Compound	Functional	Interlayer adhesion energy [meV/Å²]	Interfacial distance [Å]	Interface dipole energy [eV]
MoTeS/Mo0.75W0.25S2 vdW heterojunction	r²SCAN+rVV10	17.89	3.353	0.058